Simulation summary

Crystal & Symmetry & System & Theory & Remark & Result \\
\hline
Rb$_2$Te & P6$_3$/mmc & - & r²SCAN & - & mean atomic volume 42.8 Å3/atom \\
TaNbB3 & Amm2 & 1 + 1 superlattice & PET-OMat-S (machine-learned potential) & - & Hill-averaged shear modulus G$_H$ 203.6 GPa; VRH Young's modulus 490.0 GPa; max. Γ phonon freq. (computed cell) 770.5 cm-1; polycrystalline Poisson's ratio ν (Hill average) 0.204; longitudinal wave velocity of the polycrystalline aggregate 7.384 km s⁻¹; speed of sound (shear waves, polycrystal) 4.505 km s⁻¹ \\
In2Ga2PAs3 & Fmm2 & neutral In vacancy, 32-atom cell, from the pure elements & N12 & doubtful: it includes the strain energy of another functional's geometry & E$_f$ 3.33 eV \\
RbFeS2 & Immm & - & r²SCAN+rVV10 & - & computed E$_{gap}$ 1.29 eV \\
IrY$_2$Si$_3$ & Fmmm & - & r²SCAN & - & stiffness matrix element C$_{11}$ 165 GPa; stiffness matrix element C$_{12}$ 42.0 GPa; stiffness matrix element C$_{13}$ 51.5 GPa; stiffness matrix element C$_{22}$ 291 GPa; stiffness matrix element C$_{23}$ 97.1 GPa; stiffness matrix element C$_{33}$ 281 GPa \\
V2WO8 & Cm & holes & r²SCAN + spin-orbit coupling & - & thermoelectric power at 900 K and a carrier density of 1e+18 cm⁻³ 801 μV K⁻¹; thermoelectric power at 900 K and a carrier density of 1e+19 cm⁻³ 605 μV K⁻¹; thermoelectric power at 900 K and a carrier density of 1e+20 cm⁻³ 407 μV K⁻¹; thermoelectric power at 900 K and a carrier density of 1e+21 cm⁻³ 218 μV K⁻¹ \\
Ni3ZnB2 & C2/m & (201) surface, no spin & r²SCAN & - & work function Φ 4.90 eV \\
Pnnm RuSb$_2$ (110)/P-4m2 InGaP$_2$ (112) [zincblende (110)] & - & - & r²SCAN+rVV10 & - & work per unit area to separate the interface into two free surfaces 0.92 J m⁻²; shortest interfacial contact distance 2.49 angstrom; dipole-induced potential shift at the interface -0.43 eV \\
RhPtAg & P2/c & 2 + 2 superlattice & r²SCAN & - & DOS near E$_F$ (about ±0.4 eV) 1.133 states/eV per atom; Hill-averaged shear modulus G$_H$ 68.64 GPa; VRH Young's modulus 184.7 GPa; polycrystalline Poisson's ratio ν (Hill average) 0.345; longitudinal wave velocity of the polycrystalline aggregate 4.448 km s⁻¹; speed of sound (shear waves, polycrystal) 2.162 km s⁻¹ \\
Cu3Ti(PO4)4 & Pm & - & r²SCAN & - & energy offset ΔE to the next same-spin valence band 0.11 eV \\
Pd$_2$Fe$_2$Cr & Fmmm & - & r²SCAN & doubtful & mean atomic volume 13.7 Å3/atom \\
HgCu$_2$PbSeS$_3$(11-1) surface & Cm & - & r²SCAN & perhaps lowered by a distortion & E$_{surf}$ 0.28 J m⁻² \\
CdCON$_2$H$_4$Cl$_2$ & P-1 & sulfur atom occupying a nitrogen lattice site, Wyckoff 2i, x = 0.48, y = 0.06, z = 0.8, at equilibrium with the decomposition phases & r²SCAN+rVV10 with HSE06 band edges & - & defect formation energy at the valence band maximum (q = 0) 4.19 eV; defect formation energy at the valence band maximum (q = -1) 7.02 eV \\
GaCo$_3$Mg$_2$ & R-3m & (0001)-plane biaxial strain: -1% & r²SCAN & - & perpendicular strain ε$_⊥$ along the (0001) normal 0.409 % \\
PrPd3S4 & Pm-3n & - & r²SCAN & - & DOS at E$_F$ 0.44 per eV per atom \\
CuIrHf$_2$Ge$_2$ & I-42d & wavelength: 193 & HSE06 & - & refractive index n at 193 nm from the HSE06 band structure 2.12; HSE06 birefringence at 193 nm 0.081 \\
CdCa$_2$P$_2$ & Cmc2$_1$ & - & r²SCAN & - & largest electro-optic tensor element r$_{ij}$ 1.58 pm/V; (n³r)_max 36.6 pm/V; highest n³r normalized by the relative permittivity in the field direction 2.20 pm/V \\
AlGaCdSSe$_3$ & P1 & - & HSE06 & - & longest Cd–neighbour distance in the first coordination sphere 2.658 angstrom \\
CsCrF6 & R-3m & - & r²SCAN+U & - & Cr magnetic moment 0.87 μB \\
HfBa$_4$S$_6$ & R-3c & - & r²SCAN+rVV10 & - & pressure derivative of the band gap -21.6 meV/GPa; computed change in band gap per unit volumetric strain 1.08 eV; computed dE_g^dir/d ln V 1.26 eV; B 49.8 GPa \\
Tb$_3$SbO$_7$ & Cmcm & - & r²SCAN & - & frequency of the highest polar LO mode 757 cm-1 \\
L12 Au$_3$Pt & - & - & PBEsol & - & lowest q = 0 optical phonon frequency ν$_{opt}$ (minus sign if imaginary) 95.97 cm-1; electron-phonon coupling constant λ 0.169; mean free path of electrons at 300 K 26.80 nm \\
Ga$_2$PdO$_3$ & P2/m & - & r²SCAN & - & mean atomic volume 11.4 Å3/atom \\
Al$_2$ZnGeN$_4$ & I-42m & germanium on the aluminum site & HSE06 & - & (1+/0) charge transition level above the VBM 4.18 eV; (1+/0) charge transition level below the CBM 0.05 eV \\
ZnMg$_3$Ge$_2$O$_8$ & R-3m & - & PBEsol & - & computed E$_{gap}$ 2.35 eV \\
C$_6$H$_5$CuOS & P2$_1$2$_1$2$_1$ & - & r²SCAN+rVV10 & - & electron effective mass parallel to the layers 0.81 m_e; density-of-states mass of conduction electrons 1.7 m_e; effective density of states for electrons at T = 300 K 5.4e+19 cm⁻³; gap to the next-higher conduction band 0.00 eV; hole effective mass 1.1 m_e; hole effective mass parallel to the layers 0.76 m_e \\
YIn3O6 & R3 & - & PBEsol & - & lowest q = 0 optical phonon frequency ν$_{opt}$ (minus sign if imaginary) 128.5 cm-1; average high-frequency dielectric constant 4.758; orientationally averaged refractive index in the long-wavelength limit 2.181; optical birefringence (extraordinary minus ordinary) -0.066 \\
AgIrZrSc & F-43m & neutral silver vacancy defect, supercell size: 32 atoms & r²SCAN+SOC & - & DOS near E$_F$ (about ±0.4 eV) 0.693 states/eV per atom \\
K2NiF4-type HfSr$_2$O$_4$ & - & - & r²SCAN & - & pressure derivative of the band gap 10.6 meV/GPa; computed change in band gap per unit volumetric strain -1.41 eV; computed dE_g^dir/d ln V -0.09 eV; B 133 GPa \\
Cmc2$_1$ Y$_3$GaO$_6$ (110)/Fm-3m MnS (100) & - & - & r²SCAN+rVV10 & - & work per unit area to separate the interface into two free surfaces 1.00 J m⁻²; shortest interfacial contact distance 2.13 angstrom; dipole-induced potential shift at the interface -1.59 eV \\
Al$_6$ScY & P-6m2 & - & r²SCAN & - & ⟨q$_{Bader}$⟩(Y) 1.33 e; ⟨q$_{Bader}$⟩(Sc) 1.38 e; ⟨q$_{Bader}$⟩(Al) -0.45 e \\
K3CaHP2O8 & C2/m & - & HSE06 & - & computed E$_{gap}$ 6.91 eV \\